Ti4Sr3BaO12 (space group I4mm, No. 107), point defect V_{Ti}; r2SCAN with HSE06 band edges (remark: further charges may be stable; By its imaginary polar vibration the perfect crystal would distort at 0 K, and these numbers are for the undistorted form); free-to-bound emission linewidth at 300 K (electron capture in charge state +1) 0.79 eV
NdNi2Si2 (space group I4/mmm); r2SCAN; ε2^inter(0.5 eV) 60; ε2^inter(0.75 eV) 33; ε2^inter(1 eV) 18; ε2^inter(1.25 eV) 14; ε2^inter(1.5 eV) 12; ε2^inter(2 eV) 8.7
GaAg2TlSe4 (space group I-4, No. 82); r2SCAN+rVV10; energy above the convex hull 27 meV atom⁻¹; cohesive energy 3.18 eV atom⁻¹; density 6.30 g/cm^3; formation energy per atom including spin-orbit coupling -0.359 eV atom⁻¹
In0.125Al0.4375Ga0.4375N/AlxGa1−xN (x = 0.125) heterojunction, strained to Al0.625Ga0.375N (0001); HSE06 + SOC; conduction band step from In0.125Al0.4375Ga0.4375N to Al0.125Ga0.875N 0.0763 eV; calculated bandgap of In0.125Al0.4375Ga0.4375N 3.59 eV; calculated bandgap of Al0.125Ga0.875N 3.56 eV